With r2SCAN, we obtain for Co5Al4Si (cobalt aluminum silicide) [P4/mmm] (remark: without LO-TO splitting) a top optical phonon of 420 cm⁻¹.
Calculations on Sr5Nb5O17 (strontium niobium oxide) [Pnnm] with r2SCAN (remark: has imaginary modes; without LO-TO splitting) yield a top optical phonon of 847 cm⁻¹.
Calculations on MoW3S5Se3 [P3m1] with rVV10 (remark: without LO-TO splitting) yield a top optical phonon of 436 cm⁻¹.
Calculations on MgZn2O3 (magnesium zinc oxide) [P3m1] (+2.4% uniaxial deformation along [11-20]) with PBEsol (remark: without LO-TO splitting) yield a top optical phonon of 602 cm⁻¹.